Calculated properties

compound; space group; method; total spin moment [μB per formula unit]
CsTlO; C2/m, monoclinic; r2SCAN+rVV10; 0.00
Ta2Mn3Ge; P6_3/mmc, hexagonal; r2SCAN; 0.00
Li3Au(OH)2; Pmmn, orthorhombic; r2SCAN+D4; 0.00
HfP2Se6; P4_2/m, tetragonal; r2SCAN+rVV10; 0.00